Computed values

Within r²SCAN+rVV10, InSn₂Sb (space group I-42d, #122) is found to have a volume of the unit cell (16 atoms) of 563.5 Å³.
Within MACE-MPA-0 (machine-learned potential), CuAu3Ag8 (space group C2/m) is found to have a unit cell volume (24 atoms) of 421.2 Å³ and a volume per atom of 17.55 Å³.
Within r²SCAN, cesium hexafluorostannate(IV) (space group P-3m1, #164) is found to have a volume of the unit cell of 173.3 Å³ and a number of atoms in the cell of 9.
Within PET-MAD-S 1.6 (machine-learned potential), MgZnO₂ (space group P4/mmm, #123) is found to have a volume of the conventional unit cell of 38.09 Å³ and a number of formula units Z of 1.
MoSSe (space group P-6m2, #187) was studied in GFN1-xTB (tight binding) (remark: doubtful: it relaxed to a cell whose proportions differ from the given one's by over 8%), where its volume of the unit cell equals 113.9 Å³ and its number of formula units Z equals 2.
Within vdW-DF-cx, V2AlC MAX phase (space group P63/mmc) is found to have a cell volume (8 atoms) of 94.08 Å³.
Au₂HfAl (space group Fm-3m, #225) was studied in r²SCAN, where its volume of the unit cell (16 atoms) equals 282.7 Å³ and its volume per atom equals 17.67 Å³.
Within r²SCAN+rVV10, MgLaNi2Ga2 (space group C2/m) is found to have a unit cell volume of 213.7 Å³ and a number of formula units Z of 2.
LiSbTeO₆ (space group P312, #149) was studied in r²SCAN+rVV10, where its volume of the conventional unit cell (9 atoms) equals 107.3 Å³.
BaPdInSn₂ (space group I4mm, #107) was studied in SevenNet-l3i5 (machine-learned potential), where its volume of the unit cell (Z = 2) equals 280.8 Å³.
CsNaVF2Br4 (space group I-4m2) was studied in HSE06, where its cell volume V (18 atoms) equals 548.5 Å³.
Within LDA, Si₃Ge₅ (space group P-43m, #215) is found to have a unit cell volume of 167.1 Å³, a number of formula units Z of 1 and a volume per atom of 20.88 Å³.
Within PBEsol, HfNb₂VC₄ (space group P4/mmm, #123) is found to have a unit cell volume of 86.49 Å³, a number of atoms in the cell of 8 and a volume per atom of 10.81 Å³.
Within r²SCAN, KInSe2 (space group R-3m) is found to have a volume of the unit cell (hexagonal axes, 12 atoms) of 328.3 Å³.
CuSiO₃·H₂O dioptase was studied in HSEsol, where its unit-cell volume (hexagonal axes, 144 atoms) equals 1398 Å³ and its volume per atom equals 9.710 Å³.
ZnSc2S4 (space group Fd-3m) was studied in optB88-vdW, where its unit-cell volume equals 1161 Å³ and its number of atoms in the cell equals 56.